a learned potential, harmonic, on a structure that the potential relaxed and DFT didn't gives Na5Mn2AlF12 [P21/c] a vibrational contribution to the entropy at T = 298 K (ML potential) of 502 J/(mol K).
PET-MAD, harmonic, on a structure that the potential relaxed and DFT didn't gives K3Pb5ThF17 [Pm, #6] (element: F) a vibrational contribution to the entropy at T = 298 K (ML potential) of 892 J/(mol K), an average vibrational frequency of F from a machine-learning potential of 221 cm^-1 and a mean force constant ⟨F⟩ of fluorine calculated with a machine-learning interatomic potential of 63 N/m.
a learned potential, harmonic, on a structure that the potential relaxed and DFT didn't predicts that TiSnF6 [P1] has a vibrational contribution to the entropy at T = 298 K (ML potential) of 222.4 J/(mol K).